1. RhSbTe [P21/c, no. 14]: DFT (r2SCAN) resistivity times mean free path along worst axis 121 ×10⁻¹⁶ Ω m²
2. Y2Mg3Ni2 [Cmmm, no. 65]: DFT (r2SCAN) resistivity times mean free path along worst axis 15.6 ×10⁻¹⁶ Ω m²
3. CaIr2In5 [Immm, no. 71]: DFT (r2SCAN) resistivity times mean free path along worst axis 22.2 ×10⁻¹⁶ Ω m²
4. CaLa2Pd2 [P4/mbm, no. 127]: DFT (r2SCAN) resistivity times mean free path along worst axis 19.2 ×10⁻¹⁶ Ω m²
5. LaSc5Zn6 [Immm, no. 71]: DFT (r2SCAN) resistivity times mean free path along worst axis 21.0 ×10⁻¹⁶ Ω m², spin polarisation of current -22 %
6. NbRu6In5 [Cmmm, no. 65]: DFT (r2SCAN) resistivity times mean free path along worst axis 15.6 ×10⁻¹⁶ Ω m²
7. ordered LaNi2Sn1.5Ge0.5 [P-4m2, no. 115]: DFT (r2SCAN) resistivity times mean free path along worst axis 21.6 ×10⁻¹⁶ Ω m²
8. TiRhZn2 [P21/m, no. 11]: DFT (r2SCAN) resistivity times mean free path along worst axis 18.5 ×10⁻¹⁶ Ω m²